crystal	symmetry	method	result
tetragonal ordered BaZn2Sn0.5Si1.5	P4mm, tetragonal	DFT (r2SCAN)	imaginary part of the interband dielectric function at 3 eV 19; imaginary part of the interband dielectric function at 5 eV 6.3
Pd7SnGe2	I4/mmm	DFT (r2SCAN)	imaginary part of the interband dielectric function at 3 eV 10; imaginary part of the interband dielectric function at 5 eV 6.4
monoclinic Ti2PdSi2 (titanium palladium silicide)	C2/m, monoclinic	DFT (r2SCAN)	imaginary part of the interband dielectric function at 3 eV 13; imaginary part of the interband dielectric function at 5 eV 10
rhombohedral intermetallic Mg4Zn2Al	R-3m, rhombohedral	DFT (r2SCAN)	imaginary part of the interband dielectric function at 0.5 eV 84; imaginary part of the interband dielectric function at 0.75 eV 49; imaginary part of the interband dielectric function at 1 eV 45; imaginary part of the interband dielectric function at 1.25 eV 49; imaginary part of the interband dielectric function at 1.5 eV 47; imaginary part of the interband dielectric function at 2 eV 22
hexagonal intermetallic Zr3Rh2IrZn3	P-62m, hexagonal	DFT (r2SCAN)	imaginary part of the interband dielectric function at 0.5 eV 111; imaginary part of the interband dielectric function at 0.75 eV 49; imaginary part of the interband dielectric function at 1 eV 39; imaginary part of the interband dielectric function at 1.25 eV 22; imaginary part of the interband dielectric function at 1.5 eV 27; imaginary part of the interband dielectric function at 2 eV 16
Y2PtAl6Ge4	R-3m	DFT (r2SCAN)	imaginary part of the interband dielectric function at 0.5 eV 12; imaginary part of the interband dielectric function at 0.75 eV 13; imaginary part of the interband dielectric function at 1 eV 19; imaginary part of the interband dielectric function at 1.25 eV 15; imaginary part of the interband dielectric function at 1.5 eV 15; imaginary part of the interband dielectric function at 2 eV 26
cubic intermetallic NbCoRhCu	F-43m, cubic	DFT (r2SCAN)	imaginary part of the interband dielectric function at 0.5 eV 50; imaginary part of the interband dielectric function at 0.75 eV 40; imaginary part of the interband dielectric function at 1 eV 32; imaginary part of the interband dielectric function at 1.25 eV 33; imaginary part of the interband dielectric function at 1.5 eV 33; imaginary part of the interband dielectric function at 2 eV 29
NbMnFeGa	F-43m	DFT (r2SCAN)	imaginary part of the interband dielectric function at 3 eV 18; imaginary part of the interband dielectric function at 5 eV 12
MnNi5	Cmmm	DFT (r2SCAN)	imaginary part of the interband dielectric function at 0.5 eV 57; imaginary part of the interband dielectric function at 0.75 eV 44; imaginary part of the interband dielectric function at 1 eV 39; imaginary part of the interband dielectric function at 1.25 eV 35; imaginary part of the interband dielectric function at 1.5 eV 29; imaginary part of the interband dielectric function at 2 eV 24
trigonal V2CTe2	P-3m1, trigonal	r²SCAN+rVV10	imaginary part of the interband dielectric function at 0.5 eV 47; imaginary part of the interband dielectric function at 0.75 eV 37; imaginary part of the interband dielectric function at 1 eV 21; imaginary part of the interband dielectric function at 1.25 eV 18; imaginary part of the interband dielectric function at 1.5 eV 17; imaginary part of the interband dielectric function at 2 eV 22
monoclinic intermetallic Pd2Pt4Au	C2/m, monoclinic	DFT (r2SCAN)	imaginary part of the interband dielectric function at 3 eV 9.9; imaginary part of the interband dielectric function at 5 eV 4.6
tetragonal intermetallic Sr2Pd3Ga4Sn	P-4m2, tetragonal	DFT (r2SCAN)	imaginary part of the interband dielectric function at 3 eV 7.3; imaginary part of the interband dielectric function at 5 eV 5.5
orthorhombic Sr2GaSi3 (strontium gallium silicide)	Fmmm, orthorhombic	DFT (r2SCAN)	imaginary part of the interband dielectric function at 3 eV 14; imaginary part of the interband dielectric function at 5 eV 8.1
orthorhombic RhPd2PtGe2 (rhodium palladium platinum germanide)	Pmc21, orthorhombic	DFT (r2SCAN)	imaginary part of the interband dielectric function at 3 eV 15; imaginary part of the interband dielectric function at 5 eV 8.4
hexagonal intermetallic CaZnGa	P63/mmc, hexagonal	DFT (r2SCAN)	imaginary part of the interband dielectric function at 0.5 eV 17; imaginary part of the interband dielectric function at 0.75 eV 19; imaginary part of the interband dielectric function at 1 eV 14; imaginary part of the interband dielectric function at 1.25 eV 14; imaginary part of the interband dielectric function at 1.5 eV 20; imaginary part of the interband dielectric function at 2 eV 19
hexagonal intermetallic BaAg4Al6	P-6m2, hexagonal	DFT (r2SCAN)	imaginary part of the interband dielectric function at 0.5 eV 118; imaginary part of the interband dielectric function at 0.75 eV 65; imaginary part of the interband dielectric function at 1 eV 53; imaginary part of the interband dielectric function at 1.25 eV 35; imaginary part of the interband dielectric function at 1.5 eV 34; imaginary part of the interband dielectric function at 2 eV 21